| compound | symmetry | system | theory | remark | barrier to splitting adsorbed H2 in r2SCAN [eV] | barrier to splitting gaseous H2 in r2SCAN [eV] | energy of H2's fragments side by side in r2SCAN [eV] | transition-state energy for splitting H2 in r2SCAN [eV] |
|---|---|---|---|---|---|---|---|---|
| YTi2N3 (yttrium titanium nitride) | Immm, no. 71 | (0 1 0) slab | r²SCAN | on (010), next to N and Y | 0.43 | 0.339 | -0.04 | 0.34 |